With DFT-LDA, we obtain for PbPtSeTe (space group Pmn21, No. 31) a unit-cell volume (8 atoms) of 196.0 Å³.

Calculations on In3Lu (space group Pm-3m, No. 221) with DFT (PBEsol) yield a cell volume V (4 atoms) of 92.60 Å³.

Calculations on AgCuIn2Te4 (space group I-42m, No. 121) with PET-OMat-S+D3(BJ) (machine-learned potential) yield a cell volume V of 504.6 Å³, a number of atoms in the cell of 16 and a volume per atom of 31.54 Å³.

With DFT-LDA, we obtain for ClPSe (space group P21/m, No. 11) a unit-cell volume (Z = 2) of 126.3 Å³ and a volume per atom of 21.05 Å³.

With r2SCAN meta-GGA, we obtain for Bi2HgO6 (space group P42/mnm, No. 136) a unit-cell volume of 258.6 Å³ and a number of atoms in the cell of 18.

With r2SCAN meta-GGA, we obtain for BaMnSc2S5 (space group P21/m) a unit-cell volume of 418.5 Å³ and a number of atoms in the cell of 18.

Calculations on nantokite (ClCu) with r2SCAN meta-GGA yield a cell volume (8 atoms) of 153.6 Å³ and a volume per atom of 19.21 Å³.

Calculations on Al4IrRh3 (space group Pmmm, No. 47) with r2SCAN meta-GGA yield a cell volume V (Z = 1) of 106.1 Å³ and a volume per atom of 13.26 Å³.